| formula | symmetry | system | method | remark | result |
|---|---|---|---|---|---|
| LaNbAsO | No. 129 | - | r²SCAN | - | largest spin moment within a sphere 0.16 μB |
| 2H-SnS2 | P-3m1 | Er on Sn's site | r2SCAN+rVV10 with HSE06 band edges | 4f levels left out | transition level above valence band (+1/0) 0.03 eV; transition level below conduction band (+1/0) 2.29 eV; transition level above valence band (0/-1) 0.55 eV; transition level below conduction band (0/-1) 1.77 eV |